DFT results

When rhombohedral Ba3Ho4O9 in R3 is calculated with DFT (PBEsol), the conventional cell volume (hexagonal axes, Z = 3) is 789.1 Å³.

We ran DFT (PBEsol) on Ca2AgAu in Fm-3m and found that its volume of the conventional unit cell is 374.0 Å³ and its number of formula units Z is 4.

When monoclinic Pt3Au8 in C2/m is calculated with DFT (r2SCAN), the volume of the conventional unit cell (22 atoms) is 371.3 Å³.

We ran AM05 on cubic LaO2 in Fm-3m and found that its volume of the unit cell (12 atoms) is 183.6 Å³.

When monoclinic Hf3TiN5 in Cm is calculated with DFT (r2SCAN), the unit cell volume is 1764 Å³ and the number of atoms in the cell is 144.

We ran PBEsol+D3(BJ) on orthorhombic Ga2AlPAs2 in Imm2 and found that its cell volume V (12 atoms) is 259.0 Å³.

We ran DFT (r2SCAN) on monoclinic Ni3Te2 in P21/m and found that its cell volume V is 173.3 Å³ and its number of atoms in the cell is 10.

We ran DFT (r2SCAN) on Ba2CuTaS6 in P-3m1 and found that its unit-cell volume (Z = 1) is 227.4 Å³.

We ran DFT (r2SCAN) on trigonal TaW10Mo3As in P3m1 and found that its cell volume is 237.8 Å³, its number of formula units Z is 1 and its volume per atom is 15.85 Å³.

We ran DFT (PBEsol) on orthorhombic Ta2VB4 in Immm and found that its volume of the unit cell is 135.8 Å³ and its number of formula units Z is 2.

We ran DFT (PBEsol) on Ti2NiAl3 in P63/mmc and found that its volume of the unit cell (Z = 2) is 174.8 Å³ and its volume per atom is 14.57 Å³.

We ran rev-vdW-DF2 on monoclinic germanium arsenide and found that its unit cell volume (24 atoms) is 569.0 Å³.

We ran DFT (r2SCAN) on orthorhombic MoIrPt in Pnma and found that its conventional cell volume (12 atoms) is 178.0 Å³ and its volume per atom is 14.83 Å³.

We ran DFT (PBE) on tetragonal HgAl2O4 in I-4 and found that its conventional cell volume is 198.8 Å³ and its number of atoms in the cell is 14.

When tetragonal ordered Mg0.25Cd0.25Zn0.5S in I-42m is calculated with DFT (PBEsol), the unit cell volume is 340.8 Å³, the number of atoms in the cell is 16 and the volume per atom is 21.30 Å³.

When cubic HfPb in Pm-3m is calculated with CHGNet 0.3.0 (machine-learned potential), the cell volume V is 47.10 Å³ and the number of atoms in the cell is 2.

We ran hybrid DFT (HSE06) on tetragonal TlKCdO2 in I4mm and found that its unit cell volume (Z = 2) is 223.5 Å³.

When tetragonal HfZr2CN2 in I4/mmm is calculated with r2SCAN+D3(BJ), the unit cell volume (Z = 2) is 145.2 Å³.

We ran r2SCAN+rVV10 on Tl6IBr3F2 in C2/m and found that its conventional cell volume is 699.4 Å³ and its number of formula units Z is 2.

We ran r2SCAN+D3(BJ)-ATM on rhombohedral CaMgPtGaO6 in R3 and found that its volume of the conventional unit cell (hexagonal axes) is 324.7 Å³ and its number of formula units Z is 3.

We ran DFT (PBE) on cubic barium titanate and found that its volume of the unit cell is 64.93 Å³ and its number of formula units Z is 1.

We ran r2SCAN+rVV10 on CsCl-type PdBe and found that its cell volume V (2 atoms) is 22.06 Å³ and its volume per atom is 11.03 Å³.

When tetragonal YScV2Ge2 in P4/nmm is calculated with DFT (r2SCAN), the unit cell volume (12 atoms) is 229.7 Å³.

When tetragonal BaSrOSe in P4/nmm is calculated with DFT (r2SCAN), the unit cell volume is 216.6 Å³, the number of atoms in the cell is 8 and the volume per atom is 27.08 Å³.

We ran hybrid DFT (HSE06) on tetragonal Ti4CoCu8Al3 in P4/mmm (remark: doubtful: the cell isn't fully relaxed) and found that its unit-cell volume is 219.9 Å³, its number of atoms in the cell is 16 and its volume per atom is 13.74 Å³.

We ran PET-OMAD-S (machine-learned potential) on tetragonal Cu2PbAs2 in I-42d and found that its volume of the conventional unit cell (Z = 4) is 427.4 Å³.

When orthorhombic Li3Pt2Bi2 in Pmn21 is calculated with r2SCAN+rVV10, the unit-cell volume is 258.4 Å³ and the number of formula units Z is 2.

When cubic Cs2NaZnF6 in Fm-3m is calculated with hybrid DFT (HSE06), the unit cell volume is 681.2 Å³ and the number of atoms in the cell is 40.

When monoclinic TaNO in C2/m is calculated with SevenNet-l3i5 (machine-learned potential), the unit-cell volume is 330.5 Å³, the number of atoms in the cell is 24 and the volume per atom is 13.77 Å³.

We ran DFT (r2SCAN) on tetragonal Hf2FePdP2 in P-4m2 and found that its unit cell volume (6 atoms) is 98.37 Å³.

We ran r2SCAN+D3(BJ) on rhombohedral ordered Mg0.6Zn0.4O in R-3m and found that its volume of the unit cell (hexagonal axes) is 280.2 Å³, its number of atoms in the cell is 30 and its volume per atom is 9.339 Å³.

When orthorhombic Mn3Al3SiGe2 in Fmm2 is calculated with DFT (r2SCAN), the cell volume is 448.4 Å³ and the number of atoms in the cell is 36.